DFT results

crystal, space group, theory, remark, formation energy from the elements [eV per atom]
YAgIn5, P4/mmm, r2SCAN, -, -0.3
Ti2W2CN, I-4m2, WC, doubtful: it includes the strain energy of another functional's geometry, -0.7
Al3BP4, P-43m, r2SCAN, -, -0.5
Li2ZrI6, R-3, r2SCAN+rVV10+SOC, -, -1.5
Ba3P3O10Cl, Pca2_1, rev-vdW-DF2, -, -2.8
MgAl8O12(NO3)2, P-3, r2SCAN+rVV10, -, -2.5
Na3Ce2ThTe6, C2/m, r2SCAN+rVV10, -, -1.5
Hf5AlPb2, I4/mcm, optPBE-vdW, doubtful: it includes the strain energy of another functional's geometry, -0.2
Ir3TiAl4, P2/m, RPA@r2SCAN, -, -0.8
Pd5Ag2Si3, Pm, r2SCAN, -, -0.5
Tl2LaPuSe4, P2/m, r2SCAN+rVV10, -, -1.5
Zr3Al3Si2C4, P-3m1, HSE06, -, -0.3
LaTi2CoIr, Cmcm, PET-OMat-S (machine-learned potential), -, -0.5
LuScO2, R-3m, MACE-MPA-0 (machine-learned potential), -, -3.1
Sr7MgRu8F48, P1, r2SCAN, -, -2.8
Ti4CrN4, I4/m, HSE06, doubtful, -1.5